First-principles data

alpha-MgCl2 (R-3m), electrons | HSE06 with spin–orbit coupling | (S²σ/τ)_max at room temperature: 2.5 ×10¹⁰ W/(m K² s) | (S²σ/τ)_max at T = 600 K: 7.1 ×10¹⁰ W/(m K² s) | (S²σ/τ)_max at T = 900 K: 13 ×10¹⁰ W/(m K² s)
In2AlAs3 (I-4m2), hole-type charge carriers | HSE06 with spin–orbit coupling | peak relaxation-time-normalized power factor at room temperature with S at least 100 μV K⁻¹ in absolute value: 6.1 ×10¹⁰ W/(m K² s) | peak relaxation-time-normalized power factor at 600 K with S at least 100 μV K⁻¹ in absolute value: 23 ×10¹⁰ W/(m K² s)
scandium(III) telluride (Fddd), conduction electrons | HSE06 with spin–orbit coupling | (S²σ/τ)_max at room temperature: 11 ×10¹⁰ W/(m K² s) | (S²σ/τ)_max at T = 600 K: 28 ×10¹⁰ W/(m K² s) | (S²σ/τ)_max at T = 900 K: 45 ×10¹⁰ W/(m K² s)
Ba2CaGa2P4 (C2/m), electrons | r²SCAN with spin–orbit coupling (remark: The undoped crystal's own electrons and holes change the coefficient by 10 μV/K or more up to 10¹⁸ per cm³ at 600 K and up to 10¹⁹ at 900 K, and the second set's often at heavier doping and lower temperature too. Those values hang on the gap, and on giving electrons and holes the same relaxation time. r2SCAN usually makes a gap too narrow. HSE06 gives these bands a gap of 0.86 eV) | (S²σ/τ)_max at room temperature: 11 ×10¹⁰ W/(m K² s) | (S²σ/τ)_max at T = 600 K: 26 ×10¹⁰ W/(m K² s) | (S²σ/τ)_max at T = 900 K: 38 ×10¹⁰ W/(m K² s)
Ba2ZnGe2O7 (P-421m), electrons | HSE06 with spin–orbit coupling | (S²σ/τ)_max at room temperature: 2.6 ×10¹⁰ W/(m K² s) | (S²σ/τ)_max at T = 600 K: 7.1 ×10¹⁰ W/(m K² s) | (S²σ/τ)_max at T = 900 K: 13 ×10¹⁰ W/(m K² s)
BaTaF7 (P21/m), conduction electrons | HSE06 with spin–orbit coupling (remark: The electrons are so heavy that they may hop rather than move in bands, which the calculation assumes) | (S²σ/τ)_max at room temperature: 3.6 ×10¹⁰ W/(m K² s) | (S²σ/τ)_max at T = 600 K: 2.6 ×10¹⁰ W/(m K² s) | (S²σ/τ)_max at T = 900 K: 1.9 ×10¹⁰ W/(m K² s)
titanium triselenide (P21/m), conduction electrons | HSE06 with spin–orbit coupling | (S²σ/τ)_max at room temperature: 26 ×10¹⁰ W/(m K² s) | (S²σ/τ)_max at T = 600 K: 80 ×10¹⁰ W/(m K² s) | (S²σ/τ)_max at T = 900 K: 140 ×10¹⁰ W/(m K² s)
LaYCu2O2Te2 (P4mm), hole-type charge carriers | HSE06 with spin–orbit coupling | (S²σ/τ)_max at room temperature: 6.1 ×10¹⁰ W/(m K² s) | (S²σ/τ)_max at T = 600 K: 22 ×10¹⁰ W/(m K² s) | (S²σ/τ)_max at T = 900 K: 40 ×10¹⁰ W/(m K² s)
LaAgOTe (P4/nmm), holes | HSE06 with spin–orbit coupling | peak relaxation-time-normalized power factor at room temperature with S at least 100 μV K⁻¹ in absolute value: 3.5 ×10¹⁰ W/(m K² s) | peak relaxation-time-normalized power factor at 600 K with S at least 100 μV K⁻¹ in absolute value: 12 ×10¹⁰ W/(m K² s)
AlNbO4 (C2/m), electrons | r²SCAN with spin–orbit coupling | (S²σ/τ)_max at room temperature: 7.5 ×10¹⁰ W/(m K² s) | (S²σ/τ)_max at T = 600 K: 18 ×10¹⁰ W/(m K² s) | (S²σ/τ)_max at T = 900 K: 24 ×10¹⁰ W/(m K² s)
copper germanium selenide (Cc), hole-type charge carriers | r²SCAN with spin–orbit coupling (remark: The undoped crystal's own electrons and holes change the coefficient by 10 μV/K or more up to 10¹⁹ per cm³ at 300 K, up to 10²⁰ at 600 K and up to 10²⁰ at 900 K, and the second set's often at heavier doping and lower temperature too. Those values, of which some even have their sign reversed, hang on the gap, and on giving electrons and holes the same relaxation time. r2SCAN usually makes a gap too narrow. HSE06 gives these bands a gap of 0.42 eV) | peak relaxation-time-normalized power factor at room temperature with S at least 100 μV K⁻¹ in absolute value: 11 ×10¹⁰ W/(m K² s)
BaSnSi2O6 (Cmcm), electrons | r²SCAN with spin–orbit coupling | (S²σ/τ)_max at room temperature: 7.4 ×10¹⁰ W/(m K² s) | (S²σ/τ)_max at T = 600 K: 18 ×10¹⁰ W/(m K² s) | (S²σ/τ)_max at T = 900 K: 32 ×10¹⁰ W/(m K² s)
Rb3AlO3 (C2/m), conduction electrons | r²SCAN with spin–orbit coupling | (S²σ/τ)_max at room temperature: 2.6 ×10¹⁰ W/(m K² s) | (S²σ/τ)_max at T = 600 K: 7.3 ×10¹⁰ W/(m K² s) | (S²σ/τ)_max at T = 900 K: 13 ×10¹⁰ W/(m K² s)
Y4SnTe4 (C2/m), electrons | r²SCAN with spin–orbit coupling (remark: The undoped crystal's own electrons and holes change the coefficient by 10 μV/K or more up to 10²⁰ per cm³ at 300 K, up to 10²⁰ at 600 K and up to 10²⁰ at 900 K, and the second set's often at heavier doping and lower temperature too. Those values hang on the overlap, and on giving electrons and holes the same relaxation time. r2SCAN can close a real gap. HSE06 gives these bands no gap) | (S²σ/τ)_max at room temperature: 4.5 ×10¹⁰ W/(m K² s) | (S²σ/τ)_max at T = 600 K: 16 ×10¹⁰ W/(m K² s) | (S²σ/τ)_max at T = 900 K: 29 ×10¹⁰ W/(m K² s)
Li2NbO3 (C2/m), conduction electrons | HSE06 with spin–orbit coupling | (S²σ/τ)_max at room temperature: 11 ×10¹⁰ W/(m K² s) | (S²σ/τ)_max at T = 600 K: 22 ×10¹⁰ W/(m K² s) | (S²σ/τ)_max at T = 900 K: 28 ×10¹⁰ W/(m K² s)
SrZrO3 (Imma), holes | r²SCAN with spin–orbit coupling | (S²σ/τ)_max at room temperature: 32 ×10¹⁰ W/(m K² s) | (S²σ/τ)_max at T = 600 K: 56 ×10¹⁰ W/(m K² s) | (S²σ/τ)_max at T = 900 K: 67 ×10¹⁰ W/(m K² s)
Cu2InGaS4 (I-4), electrons | HSE06 with spin–orbit coupling | (S²σ/τ)_max at room temperature: 1.7 ×10¹⁰ W/(m K² s) | (S²σ/τ)_max at T = 600 K: 4.5 ×10¹⁰ W/(m K² s) | (S²σ/τ)_max at T = 900 K: 8.0 ×10¹⁰ W/(m K² s)
Al(SO4)(OH) (C2/c), conduction electrons | r²SCAN with spin–orbit coupling | (S²σ/τ)_max at room temperature: 2.9 ×10¹⁰ W/(m K² s) | (S²σ/τ)_max at T = 600 K: 8.1 ×10¹⁰ W/(m K² s) | (S²σ/τ)_max at T = 900 K: 15 ×10¹⁰ W/(m K² s)
InGaAs2 (I-42d), electrons | HSE06 with spin–orbit coupling | (S²σ/τ)_max at room temperature: 0.83 ×10¹⁰ W/(m K² s) | (S²σ/τ)_max at T = 600 K: 2.3 ×10¹⁰ W/(m K² s) | (S²σ/τ)_max at T = 900 K: 5.3 ×10¹⁰ W/(m K² s)
half-Heusler ScNiBi (F-43m), electrons | HSE06 with spin–orbit coupling | (S²σ/τ)_max at room temperature: 19 ×10¹⁰ W/(m K² s) | (S²σ/τ)_max at T = 600 K: 48 ×10¹⁰ W/(m K² s) | (S²σ/τ)_max at T = 900 K: 81 ×10¹⁰ W/(m K² s)
bismuth copper oxytelluride (P4/nmm), hole-type charge carriers | r²SCAN with spin–orbit coupling (remark: The undoped crystal's own electrons and holes change the coefficient by 10 μV/K or more up to 10²⁰ per cm³ at 300 K, up to 10²⁰ at 600 K and up to 10²¹ at 900 K, and the second set's often at heavier doping and lower temperature too. Those values, of which some even have their sign reversed, hang on the overlap, and on giving electrons and holes the same relaxation time. r2SCAN can close a real gap. HSE06 gives these bands a gap of 0.20 eV) | (S²σ/τ)_max at room temperature: 25 ×10¹⁰ W/(m K² s) | (S²σ/τ)_max at T = 600 K: 45 ×10¹⁰ W/(m K² s) | (S²σ/τ)_max at T = 900 K: 47 ×10¹⁰ W/(m K² s)
Sr3Ga3Ge2TaO14 (P321), hole-type charge carriers | r²SCAN with spin–orbit coupling (remark: The holes are so heavy that they may hop rather than move in bands, which the calculation assumes) | (S²σ/τ)_max at room temperature: 13 ×10¹⁰ W/(m K² s) | (S²σ/τ)_max at T = 600 K: 13 ×10¹⁰ W/(m K² s) | (S²σ/τ)_max at T = 900 K: 12 ×10¹⁰ W/(m K² s)
YRh3Si2 (Imma), hole-type charge carriers | r²SCAN with spin–orbit coupling (remark: The undoped crystal's own electrons and holes change the coefficient by 10 μV/K or more up to 10²¹ per cm³ at 300 K, up to 10²¹ at 600 K and up to 10²¹ at 900 K, and the second set's often at heavier doping and lower temperature too. Those values hang on the overlap, and on giving electrons and holes the same relaxation time) | (S²σ/τ)_max at room temperature: 1.3 ×10¹⁰ W/(m K² s) | (S²σ/τ)_max at T = 600 K: 3.8 ×10¹⁰ W/(m K² s) | (S²σ/τ)_max at T = 900 K: 6.4 ×10¹⁰ W/(m K² s)
CsPt2Se3 (R-3m), conduction electrons | HSE06 with spin–orbit coupling | (S²σ/τ)_max at room temperature: 9.5 ×10¹⁰ W/(m K² s) | (S²σ/τ)_max at T = 600 K: 25 ×10¹⁰ W/(m K² s) | (S²σ/τ)_max at T = 900 K: 38 ×10¹⁰ W/(m K² s)